{"compound": "BaZr(BO3)2 (barium zirconium borate)", "space_group": "R-3c, #167", "system": "(10-14) facet, top layer O, then B, O, O and BaZr, from the bulk band edges", "method": "HSE06", "surface electron affinity (EA) [eV]": 2.00}
{"compound": "Y3Fe5O12 (YIG)", "space_group": "Ia-3d, #230", "system": "geometry optimized at the r²SCAN+U level", "measured": "ordered moment 3.75 μB (garnet, for Fe, octahedral (a) site, polarized neutron diffraction)", "method": "PBEsol with its own U and V", "spin moment at the Fe site [Bohr magnetons]": 3.91}
{"compound": "lithium barium titanium selenide Li2BaTiSe4", "space_group": "I-42m, #121", "method": "r2SCAN+rVV10", "electric field gradient Vzz at Li [×10²¹ V/m²]": 0.164, "quadrupole asymmetry parameter for lithium": 0.00, "magnitude of the Li quadrupole coupling constant [MHz]": 0.159, "highest-frequency Li NQR line [MHz]": 0.079, "electric field gradient Vzz at Ba [×10²¹ V/m²]": -2.42, "quadrupole asymmetry parameter for barium": 0.00}
{"compound": "Mn-Ni-Rh-Ga compound MnNiRhGa", "space_group": "F-43m, #216", "method": "r2SCAN", "ε1 at 633 nm": -0.49, "imaginary part of the dielectric constant at a wavelength of 633 nm": 17}
{"compound": "Ba-Zn-Al compound Ba3Zn9Al2", "space_group": "Immm, #71", "method": "r2SCAN", "nearest-neighbour Zn–Zn distance [Å]": 2.58, "shortest Zn–Al distance [Å]": 2.67, "shortest Ba–Zn distance [Å]": 3.21}
{"compound": "Cu3FeLa2O10Sr2", "space_group": "Pbam, #55", "method": "r2SCAN+U", "bulk elastic modulus [GPa]": 146}
{"compound": "CoSnTa2O8", "space_group": "Immm", "method": "r2SCAN+U", "modulus of rigidity (G) [GPa]": 91, "elastic modulus [GPa]": 238}
{"compound": "europium silver phosphide EuAgP", "space_group": "P63/mmc, #194", "system": "(10-12) facet, top layer AgP, then 2 Eu", "method": "r2SCAN", "surface energy σ [J m⁻²]": 0.82}
{"compound": "cesium strontium plutonium oxide Cs2SrPuO6", "space_group": "Fm-3m, #225", "method": "r2SCAN", "shortest Pu–O distance [Å]": 1.97, "shortest Sr–O distance [Å]": 2.54, "shortest Cs–O distance [Å]": 3.20}
{"compound": "OSb2Sr4", "space_group": "I4mm, #107", "method": "r2SCAN", "directionally averaged hole effective mass (harmonic mean) [m₀]": 0.323, "polycrystalline shear modulus in the Voigt-Reuss-Hill approximation [GPa]": 28.34, "polycrystalline Young's modulus (Hill) [GPa]": 69.30, "single-crystal elastic constant C11 [GPa]": 93.11, "single-crystal elastic constant C12 [GPa]": 21.41}
{"compound": "LiGaBr4 (lithium tetrabromogallate)", "space_group": "P21/c, #14", "system": "mobile electrons", "method": "r2SCAN + SOC", "maximum PF/τ at room temperature [×10¹⁰ W/(m K² s)]": 3.0, "maximum PF/τ at 600 K [×10¹⁰ W/(m K² s)]": 7.6, "maximum PF/τ at 900 K [×10¹⁰ W/(m K² s)]": 13}
{"compound": "Ca-Pd-Sn compound Ca3Pd4Sn4", "space_group": "Immm, #71", "method": "r2SCAN", "DOS(EF) [per eV per atom]": 0.47}
{"compound": "IrO7P2", "space_group": "P-1, #2", "method": "r2SCAN", "magnetization M [μB per atom]": 0.00}
{"compound": "V-W compound VW7", "space_group": "P4/mmm, #123", "method": "r2SCAN", "modulus of rigidity (G) [GPa]": 146, "elastic modulus [GPa]": 377, "Poisson ratio (ν)": 0.29, "crystal density [g/cm³]": 17.8, "bulk modulus [GPa]": 305, "universal elastic anisotropy index": 0.06}
{"compound": "crystalline Nb3TaN4 in contact with HfO2", "method": "r2SCAN", "remark": "a learned potential made the glass", "vacuum work function of the separated metal slab [eV]": 2.920, "unrelaxed W_sep [J m⁻²]": 2.344}
{"compound": "Ac3AlTe6", "space_group": "P21212", "method": "r2SCAN", "r2SCAN high-frequency relative permittivity": 8.40}
{"compound": "cesium gadolinium zinc selenide CsGdZnSe3", "space_group": "Cmcm, #63", "method": "r2SCAN+rVV10 shifted to the HSE06 gap", "lowest photon energy with direct absorption coefficient α_dir ≥ 1 μm⁻¹ [eV]": 3.21, "calculated offset of the absorption onset above the band gap [eV]": 0.17, "lowest photon energy with direct absorption coefficient α_dir ≥ 10 μm⁻¹ [eV]": 3.49, "coefficient of direct absorption for 589 nm light [per μm]": 0.00, "maximum theoretical PV efficiency for a 0.5-micrometer-thick absorber (direct absorption only) [%]": 2.7}
{"compound": "C6H11NO5", "space_group": "P1, #1", "method": "SevenNet-l3i5+D3(BJ) (machine-learned potential)", "formation energy from the elements [eV per atom]": -0.55}
{"compound": "PtTeSe4", "space_group": "C2/m", "system": "Al on Te's site", "method": "r2SCAN+rVV10 with HSE06 band edges", "remark": "Its formation energy is below zero at every Fermi level, so either the crystal takes up this defect in bulk, or a competing phase that would limit it isn't listed", "(0/1-) level relative to the valence band maximum [eV]": 0.01, "(0/1-) level's depth below the conduction band minimum [eV]": 0.42}
{"compound": "lithium protactinium sulfide Li3PaS4", "space_group": "P2/c, #13", "method": "r2SCAN", "⟨q_Bader⟩(Li) [e]": 0.91, "⟨q_Bader⟩(Pa) [e]": 2.34, "⟨q_Bader⟩(S) [e]": -1.27}
{"compound": "Cr(110) on HfO2(101) (tetragonal zirconia structure)", "method": "r2SCAN+rVV10", "remark": "this method failed a lab check: a work of adhesion's change between two substrates", "W_sep [J m⁻²]": 2.03, "Wad (capped at 2γ_metal) [J m⁻²]": 2.03, "contact angle θ [deg]": 111}
{"compound": "Ta-W compound Ta4W3", "space_group": "I4/mmm, #139", "method": "MACE-MPA-0 (machine-learned potential)", "bulk elastic modulus [GPa]": 279}
{"compound": "AlN7O2Si5Sr", "space_group": "P1, #1", "system": "free holes", "method": "HSE06 + SOC", "Seebeck coefficient (1e+18 cm⁻³ doping, 900 K) [uV/K]": 738, "Seebeck coefficient (1e+19 cm⁻³ doping, 900 K) [uV/K]": 540, "Seebeck coefficient (1e+20 cm⁻³ doping, 900 K) [uV/K]": 343, "Seebeck coefficient (1e+21 cm⁻³ doping, 900 K) [uV/K]": 154}
{"compound": "europium cobalt arsenide EuCo2As2", "space_group": "I4/mmm, #139", "method": "r2SCAN+U", "Curie temp. [K]": 184, "mean-field transition temperature TMF [K]": 230, "spin wave (SW) bandwidth WSW [meV]": 244}
{"compound": "GeO6Sc2Zn", "space_group": "R3, #146", "system": "300 K", "method": "r2SCAN", "median mean free path of heat carriers [nm]": 51, "median vg of heat-carrying phonons [km s⁻¹]": 3.6, "median phonon lifetime (heat-carrying modes) [ps]": 11}
{"compound": "hafnium germanide Hf2Ge", "space_group": "I4/mcm, #140", "system": "[100] axis strained uniaxially by +4.5%", "method": "r2SCAN+SOC", "remark": "doubtful", "electronic DOS in a window of about ±0.2 eV centered on the Fermi energy [states/eV per atom]": 0.309}
{"compound": "Br2Cl4Cs2Tc", "space_group": "C2/m, #12", "method": "r2SCAN + SOC", "mL(Cl) with the spin axis along [−0.35 0 1] [Bohr magnetons]": 0.002, "orbital magnetic moment of chlorine with spins along the b axis [Bohr magnetons]": 0.002}
{"compound": "calcium lanthanum nitride CaLa5N6", "space_group": "C2/m, #12", "system": "neutral Va_{La} defect, 4h position, fractional coordinates 0, 0.16, 0.5, under lanthanum-rich conditions", "method": "r2SCAN", "formation energy before relaxation [eV]": 9.11}
{"compound": "marcasite-type ruthenium diphosphide", "method": "r2SCAN", "percentage lattice strain Δa/a at 1% volume dilatation": 0.24, "relative change in lattice constant b (%) for a volume expansion of 1%": 0.29, "percent expansion of the c axis for 1% volume expansion": 0.47}
{"compound": "wurtzite silicon carbide", "system": "-0.75% (11-20) biaxial strain", "measured": "unstrained SiC (2H wurtzite, P63mc): a = 3.079, c = 5.053 Å (single crystal, X-ray diffraction), density 3.2 g/cm³ (single crystal, X-ray density, X-ray diffraction)", "method": "r2SCAN", "unit-cell parameter a [Å]": 3.059, "cell length c [Å]": 5.009, "crystal density [g/cm³]": 3.265, "average nearest-neighbor distance ⟨dNN⟩ [Å]": 1.872, "d_min(C–first shell) [Å]": 1.872, "distance from carbon to the furthest atom in its first coordination sphere [Å]": 1.885}
{"compound": "Ta-W compound TaW2", "space_group": "Cmme, #67", "method": "rMS-RPBEl", "electronic DOS in a window of about ±0.2 eV centered on the Fermi energy [states/eV per atom]": 0.507}
{"compound": "manganese germanide Mn3Ge", "space_group": "Pm-3m, #221", "system": "[001] axis strained uniaxially by +1.5%", "method": "PBEsol+DMFT", "highest long-lived on-site d-electron moment in the paramagnetic (PM) phase [Bohr magnetons]": 1.970, "maximum equal-time d-shell moment [Bohr magnetons]": 2.634}